DFT results

- Hg4CdAs2I4 in P21: r2SCAN+rVV10 net magnetic moment 0.00 μB per formula unit
- Fe3As in Pm-3m: LDA net magnetic moment 3.33 μB per formula unit
- CsInH4 in R3m: r²SCAN net magnetic moment 0.00 μB per formula unit
- Cu2NiO2 in P-3m1: EV93 (remark: another spin order may be lower) net magnetic moment 1.26 μB per formula unit
- Np2Pt2In in P4/mbm: GGA-PBEsol (remark: other calculations of this phase find no net moment) net magnetic moment 7.20 μB per formula unit
- CdMnO2 in R-3m: AM05 (remark: other calculations of this phase find no net moment) net magnetic moment 4.96 μB per formula unit
- HfPt4Zn3 in I4/mmm: r²SCAN net magnetic moment 0.00 μB per formula unit
- Na2US3 in C2/m: r²SCAN net magnetic moment 2.00 μB per formula unit